Simulation summary

compound; symmetry; theory; result
Li2BiNbO6; Amm2; DFT (PBE); "conventional cell volume 307.5 Å³; number of formula units Z 2"
Sn2Pb3HgSe6; C2/m; DFT (PBEsol); volume of the conventional unit cell (24 atoms) 643.6 Å³
Sc2Ti2BiSb; I4mm; hybrid DFT (HSE06); volume of the unit cell (12 atoms) 255.9 Å³
Sr2WO4S; P-1; DFT (r2SCAN); "volume of the conventional unit cell 1452 Å³; number of atoms in the cell 80; volume per atom 18.15 Å³"
L12 Pd3Au; Pm-3m; MACE-MPA-0 (machine-learned potential); "cell volume 64.25 Å³; number of formula units Z 1"
Pd4GeSi; Pmn21; DFT (PBEsol); "unit-cell volume (12 atoms) 173.1 Å³; volume per atom 14.42 Å³"
SnSi7; P-4m2; DFT (PBEsol); unit-cell volume (8 atoms) 173.1 Å³
FePd2Pt; Pmmm; DFT (PBE); "conventional cell volume 59.21 Å³; number of atoms in the cell 4"
Y2PtSn; Fm-3m; DFT (r2SCAN); "cell volume 383.5 Å³; number of atoms in the cell 16; volume per atom 23.97 Å³"
1T-tantalum(IV) sulfide; -; rev-vdW-DF2; unit cell volume (Z = 1) 57.41 Å³
CaNb2Se4; Pbcm; r2SCAN+rVV10; "cell volume V 630.6 Å³; number of atoms in the cell 28"
SrGaF5; Immm; DFT (PBEsol); cell volume (14 atoms) 224.3 Å³